First-principles data

r2SCAN with HSE06 band edges run on HfTiO4 in P-1, Hf-site Nb (Nb_Hf) finished: E(0/-) - E_VBM = 4.12 eV
r2SCAN+U run on Mn3Cr3O8 in C2/m finished: mh* (2° from a*) = 6.1 m_e, hole mass 2° off the c-axis = 9.0 m_e, b-axis hole effective mass = 20 m_e